1. Pd2RaGe [Pmmn]: r²SCAN magnetic moment per formula unit 0.00 μB
2. SF7B [P63mc]: r²SCAN+D3 magnetic moment 0.00 μB/formula unit
3. KRu(PO4)2 [C2/m]: r²SCAN net moment 0.00 μB/formula unit
4. Pu2MnSrN4 [Cmcm]: r²SCAN net moment per formula unit 0.00 μB